First-principles data

When VCu2LiSe4 (P-42m, #111) is calculated with PET-OMat-S (machine-learned potential), the volume of the conventional unit cell is 194.0 Å³, the number of formula units Z is 1 and the volume per atom is 24.25 Å³.